compound  space group  functional  result
GaCu3Hf2  No. 69  r²SCAN  width of hyperbolic range 0.00 eV; mean interband ε2 from 800 to 2500 nm 26
GaAgTeSe  No. 24  DD-RSH-CAM with spin-orbit coupling  calculated excess of the least direct gap over the band gap by DD-RSH-CAM 0.00 eV
Bi2SnHg  No. 225  PET-OMAD-S (machine-learned potential)  elastic constant C11 43.79 GPa; elastic constant C12 61.56 GPa; elastic constant C44 9.97 GPa
Al3GaZn4La2  No. 115  r²SCAN  electrons per atom (filled shells, La 5d) 2.5; band centre from the Fermi level (filled shells, La 5d) -2.09 eV; electrons per atom (filled shells, La 4f) 0.1; band centre from the Fermi level (filled shells, La 4f) -1.56 eV; electrons per atom (filled shells, Zn 3d) 9.9; band centre from the Fermi level (filled shells, Zn 3d) -7.54 eV
PuHgPbBr6  No. 149  r2SCAN+rVV10  sizes of spin moments (with spin-orbit coupling, Hg) 0.31 μB; sizes of spin moments (with spin-orbit coupling, Pu) 4.57 μB
ThCs2Br6  No. 164  r2SCAN+rVV10  energy above hull 0.0 meV/atom; cohesive energy 3.95 eV/atom; density 4.79 g/cm³; formation energy with spin-orbit coupling -2.086 eV/atom
V2PtTe6  No. 12  r2SCAN+rVV10  field gradient Vzz (V) -1.27 ×10²¹ V/m²; quadrupole coupling size (V) 1.60 MHz; highest NQR line (V) 0.343 MHz
Tl5Se2I  No. 140  r2SCAN+rVV10  mean Bader basin volume (Tl) 30.0 Å³; mean Bader basin volume (Se) 31.4 Å³; mean Bader basin volume (I) 41.2 Å³